{"compound": "niobium disulphide", "space_group": "P6₃mc", "method": "r2SCAN+rVV10", "electrons per atom (filled shells, Nb 4d)": 4.0, "electrons per atom (filled shells, S 3p)": 4.4, "band centre from the Fermi level (filled shells, S 3p) [eV]": -3.20}
{"compound": "La₂YScO", "space_group": "P4/mmm", "method": "r2SCAN+rVV10", "electrons per atom (filled shells, La 5d)": 2.4, "band centre from the Fermi level (filled shells, La 5d) [eV]": -1.07, "electrons per atom (filled shells, La 4f)": 0.1, "band centre from the Fermi level (filled shells, La 4f) [eV]": -1.42, "electrons per atom (filled shells, Y 4d)": 1.8, "band centre from the Fermi level (filled shells, Y 4d) [eV]": -1.54}
{"compound": "Ba₂MgAg₃Bi₄", "space_group": "P4̄m2", "method": "r2SCAN+rVV10", "electrons per atom (filled shells, Ba 5p)": 6.0, "band centre from the Fermi level (filled shells, Ba 5p) [eV]": -14.36, "electrons per atom (filled shells, Ag 4d)": 9.9, "band centre from the Fermi level (filled shells, Ag 4d) [eV]": -5.08, "electrons per atom (filled shells, Bi 6s)": 1.9, "band centre from the Fermi level (filled shells, Bi 6s) [eV]": -11.19}
{"compound": "ScZr2Ru4Al", "space_group": "R-3m", "method": "r2SCAN", "electrons per atom (filled shells, Sc 3d)": 1.8, "band centre from the Fermi level (filled shells, Sc 3d) [eV]": -2.04, "electrons per atom (filled shells, Zr 4d)": 2.9, "band centre from the Fermi level (filled shells, Zr 4d) [eV]": -2.54, "electrons per atom (filled shells, Ru 4d)": 7.5, "band centre from the Fermi level (filled shells, Ru 4d) [eV]": -2.08}
{"compound": "ZnCoSnF₆", "space_group": "P312", "method": "r2SCAN+U", "electrons per atom (filled shells, Sn 5p)": 0.6, "band centre from the valence band top (filled shells, Sn 5p) [eV]": -4.96, "electrons per atom (filled shells, F 2p)": 5.7, "band centre from the valence band top (filled shells, F 2p) [eV]": -4.45}
{"compound": "Tl₂PuO₂Cl₄", "space_group": "C2/m", "method": "r2SCAN+U", "electrons per atom (filled shells, Tl 6s)": 1.9, "band centre from the valence band top (filled shells, Tl 6s) [eV]": -2.69, "electrons per atom (filled shells, Tl 6p)": 0.5, "band centre from the valence band top (filled shells, Tl 6p) [eV]": -1.93, "electrons per atom (filled shells, Pu 6d)": 1.7, "band centre from the valence band top (filled shells, Pu 6d) [eV]": -3.55}
{"compound": "Ag₃Hg₂In₃Te₈", "space_group": "P4̄", "method": "r2SCAN+rVV10", "electrons per atom (filled shells, In 5p)": 1.7, "electrons per atom (filled shells, Te 5s)": 1.8, "band centre from the valence band top (filled shells, Te 5s) [eV]": -11.32, "electrons per atom (filled shells, Te 5p)": 4.6, "band centre from the valence band top (filled shells, Te 5p) [eV]": -2.62}
{"compound": "In₂CrF₆", "space_group": "C2/m", "method": "r2SCAN+U+rVV10", "electrons per atom (filled shells, In 5s)": 1.1, "band centre from the Fermi level (filled shells, In 5s) [eV]": -4.04, "electrons per atom (filled shells, In 5p)": 0.9, "band centre from the Fermi level (filled shells, In 5p) [eV]": -4.08, "electrons per atom (filled shells, Cr 3d)": 3.9, "band centre from the Fermi level (filled shells, Cr 3d) [eV]": -3.68}
{"compound": "BiAs3S6", "space_group": "P21/m", "method": "r2SCAN+rVV10", "electrons per atom (filled shells, S 3p)": 4.5, "band centre from the valence band top (filled shells, S 3p) [eV]": -2.90}
{"compound": "Li3La2AlSn4", "space_group": "P-4m2", "method": "r2SCAN", "electrons per atom (filled shells, La 5d)": 2.1, "band centre from the Fermi level (filled shells, La 5d) [eV]": -2.08, "electrons per atom (filled shells, La 4f)": 0.2, "band centre from the Fermi level (filled shells, La 4f) [eV]": -1.30, "electrons per atom (filled shells, Al 3p)": 2.1, "band centre from the Fermi level (filled shells, Al 3p) [eV]": -3.56}
{"compound": "Cu", "space_group": "Fm-3m", "method": "r2SCAN", "electrons per atom (filled shells, Cu 3d)": 9.8, "band centre from the Fermi level (filled shells, Cu 3d) [eV]": -3.04}
{"compound": "C2H9ClFeN3O3S", "space_group": "P-1", "method": "r2SCAN+rVV10", "electrons per atom (filled shells, Cl 3p)": 5.7, "band centre from the valence band top (filled shells, Cl 3p) [eV]": -1.65}
{"compound": "SrLa5Sb6", "space_group": "C2/m", "method": "r2SCAN+rVV10", "electrons per atom (filled shells, La 5d)": 2.0, "electrons per atom (filled shells, La 4f)": 0.1, "band centre from the Fermi level (filled shells, La 4f) [eV]": -0.69, "electrons per atom (filled shells, Sb 5s)": 1.6, "band centre from the Fermi level (filled shells, Sb 5s) [eV]": -8.00, "electrons per atom (filled shells, Sb 5p)": 4.0}
{"compound": "BaRhCuSb2", "space_group": "P4/nmm", "method": "r2SCAN", "electrons per atom (filled shells, Ba 5p)": 6.0, "band centre from the Fermi level (filled shells, Ba 5p) [eV]": -13.62, "electrons per atom (filled shells, Rh 4d)": 8.6, "band centre from the Fermi level (filled shells, Rh 4d) [eV]": -2.34, "electrons per atom (filled shells, Cu 3d)": 9.8, "band centre from the Fermi level (filled shells, Cu 3d) [eV]": -3.27}
{"compound": "K₃PuO₄", "space_group": "Cmmm", "method": "r2SCAN+U", "electrons per atom (filled shells, K 3p)": 5.9, "band centre from the valence band top (filled shells, K 3p) [eV]": -13.09, "electrons per atom (filled shells, Pu 6d)": 1.5, "band centre from the valence band top (filled shells, Pu 6d) [eV]": -2.99, "electrons per atom (filled shells, Pu 5f)": 4.8, "band centre from the valence band top (filled shells, Pu 5f) [eV]": -1.46}
{"compound": "Sc5O5N", "space_group": "C2/m", "method": "r2SCAN", "electrons per atom (filled shells, Sc 3d)": 1.4, "band centre from the Fermi level (filled shells, Sc 3d) [eV]": -4.86, "electrons per atom (filled shells, O 2p)": 5.0, "band centre from the Fermi level (filled shells, O 2p) [eV]": -6.15, "electrons per atom (filled shells, N 2p)": 4.2, "band centre from the Fermi level (filled shells, N 2p) [eV]": -4.91}
{"compound": "C₄H₈CdF₄MoN₂O₄", "space_group": "P3₂21", "method": "r2SCAN+rVV10", "electrons per atom (filled shells, N 2p)": 3.6, "band centre from the valence band top (filled shells, N 2p) [eV]": -4.39, "electrons per atom (filled shells, H 1s)": 0.5, "band centre from the valence band top (filled shells, H 1s) [eV]": -6.19, "electrons per atom (filled shells, Cd 4d)": 10, "band centre from the valence band top (filled shells, Cd 4d) [eV]": -5.92}
{"compound": "Pd2InTe3", "space_group": "P-3m1", "method": "r2SCAN+rVV10", "electrons per atom (filled shells, Pd 4d)": 9.2, "band centre from the Fermi level (filled shells, Pd 4d) [eV]": -3.80, "electrons per atom (filled shells, In 5s)": 1.6, "band centre from the Fermi level (filled shells, In 5s) [eV]": -4.84, "electrons per atom (filled shells, In 5p)": 1.5, "electrons per atom (filled shells, Te 5s)": 1.8}
{"compound": "Ra₃Y₂Cu₂PtO₁₀", "space_group": "C2/m", "method": "r2SCAN+U", "electrons per atom (filled shells, O 2p)": 5.1, "band centre from the valence band top (filled shells, O 2p) [eV]": -2.50}
{"compound": "La₃Sb", "space_group": "Pm3̄m", "method": "r2SCAN+rVV10", "electrons per atom (filled shells, Sb 5p)": 3.5, "band centre from the Fermi level (filled shells, Sb 5p) [eV]": -2.82}
{"compound": "PaPuS₃", "space_group": "Pnma", "method": "r2SCAN", "electrons per atom (filled shells, S 3p)": 4.4, "band centre from the Fermi level (filled shells, S 3p) [eV]": -4.20}
{"compound": "La₄YCu₅", "space_group": "P4/mmm", "method": "r2SCAN", "electrons per atom (filled shells, La 5d)": 2.4, "band centre from the Fermi level (filled shells, La 5d) [eV]": -1.88, "electrons per atom (filled shells, La 4f)": 0.2, "band centre from the Fermi level (filled shells, La 4f) [eV]": -1.43, "electrons per atom (filled shells, Y 4d)": 2.2, "band centre from the Fermi level (filled shells, Y 4d) [eV]": -1.97}
{"compound": "Sr₂PdPt₂", "space_group": "Immm", "method": "r2SCAN", "electrons per atom (filled shells, Pd 4d)": 9.5, "band centre from the Fermi level (filled shells, Pd 4d) [eV]": -2.62, "electrons per atom (filled shells, Pt 5d)": 9.3, "band centre from the Fermi level (filled shells, Pt 5d) [eV]": -2.85}
{"compound": "Rb2CeCu3F12", "space_group": "R-3m", "method": "r2SCAN+U", "electrons per atom (filled shells, Rb 4p)": 6.0, "band centre from the valence band top (filled shells, Rb 4p) [eV]": -8.33, "electrons per atom (filled shells, Ce 5d)": 1.1, "band centre from the valence band top (filled shells, Ce 5d) [eV]": -3.52, "electrons per atom (filled shells, Ce 4f)": 0.8, "band centre from the valence band top (filled shells, Ce 4f) [eV]": -2.29}
{"compound": "Hf₃Ni₂Pd₂As₄", "space_group": "Pm", "method": "r2SCAN", "electrons per atom (filled shells, Hf 5d)": 3.1, "band centre from the Fermi level (filled shells, Hf 5d) [eV]": -3.38, "electrons per atom (filled shells, Ni 3d)": 8.9, "band centre from the Fermi level (filled shells, Ni 3d) [eV]": -2.41, "electrons per atom (filled shells, Pd 4d)": 9.2, "band centre from the Fermi level (filled shells, Pd 4d) [eV]": -3.79}
{"compound": "KGa(PO₄)F", "space_group": "Pna2₁", "method": "r2SCAN", "electrons per atom (filled shells, K 3p)": 6.0, "band centre from the valence band top (filled shells, K 3p) [eV]": -10.97, "electrons per atom (filled shells, Ga 4s)": 0.5, "band centre from the valence band top (filled shells, Ga 4s) [eV]": -7.16, "electrons per atom (filled shells, Ga 4p)": 0.7, "band centre from the valence band top (filled shells, Ga 4p) [eV]": -5.03}
{"compound": "MnPd₁₄Sb", "space_group": "P4/mmm", "method": "r2SCAN", "electrons per atom (filled shells, Sb 5p)": 3.0, "band centre from the Fermi level (filled shells, Sb 5p) [eV]": -5.00}
{"compound": "LaRh₂IrB", "space_group": "P4/mmm", "method": "r2SCAN", "electrons per atom (filled shells, La 5d)": 2.1, "band centre from the Fermi level (filled shells, La 5d) [eV]": -2.86, "electrons per atom (filled shells, La 4f)": 0.3, "band centre from the Fermi level (filled shells, La 4f) [eV]": -2.03, "electrons per atom (filled shells, Rh 4d)": 8.2, "band centre from the Fermi level (filled shells, Rh 4d) [eV]": -2.41}
{"compound": "W₂MoNiB₃", "space_group": "Cmcm", "method": "r2SCAN", "electrons per atom (filled shells, B 2p)": 2.6, "band centre from the Fermi level (filled shells, B 2p) [eV]": -5.49}
{"compound": "Ca2Zn2In", "space_group": "C2/m", "method": "r2SCAN", "electrons per atom (filled shells, Zn 3d)": 10, "band centre from the Fermi level (filled shells, Zn 3d) [eV]": -7.34, "electrons per atom (filled shells, In 5s)": 1.6, "band centre from the Fermi level (filled shells, In 5s) [eV]": -5.45, "electrons per atom (filled shells, In 5p)": 3.4, "band centre from the Fermi level (filled shells, In 5p) [eV]": -2.04}
{"compound": "Cs₄AgAuSb₂", "space_group": "C2/m", "method": "r2SCAN+rVV10", "electrons per atom (filled shells, Cs 5p)": 6.0, "band centre from the valence band top (filled shells, Cs 5p) [eV]": -9.73, "electrons per atom (filled shells, Ag 4d)": 9.9, "band centre from the valence band top (filled shells, Ag 4d) [eV]": -4.09, "electrons per atom (filled shells, Au 5d)": 9.8, "band centre from the valence band top (filled shells, Au 5d) [eV]": -3.58}
{"compound": "RbCu₂Br₃", "space_group": "Cmcm", "method": "r2SCAN+rVV10", "electrons per atom (filled shells, Rb 4p)": 6.0, "band centre from the valence band top (filled shells, Rb 4p) [eV]": -10.94, "electrons per atom (filled shells, Cu 3d)": 9.9, "band centre from the valence band top (filled shells, Cu 3d) [eV]": -1.05, "electrons per atom (filled shells, Br 4p)": 5.6, "band centre from the valence band top (filled shells, Br 4p) [eV]": -3.57}